DFT (r2SCAN) predicts that AsInPbCl₆ (#149) has a cell volume V (9 atoms) of 285.5 Å³.
DFT (LDA) gives CsNa₅Bi₂ intermetallic (#156) a cell volume V of 272.4 Å³, a number of formula units Z of 1 and a volume per atom of 34.04 Å³.